Crystal; Space group; System; Functional; Result
Zr3MgN; Pmmm; at 12 GPa; DFT (r2SCAN); "longest Zr bond length in the first coordination shell 2.213 Å; volumetric strain -9.354 %"
Zr2TaNbGe2; Immm; +2.4% biaxial strain in the (001) plane; DFT (r2SCAN); "longest Zr bond length in the first coordination shell 2.862 Å; out-of-plane strain normal to (001) -1.280 %"